Crystal	Symmetry	Theory	Static permittivity
Cu2CrSe4	I-42m	r2SCAN and r2SCAN+rVV10	11.7
B2 O9 Sb4	P21212, no. 18	HSE06	13.9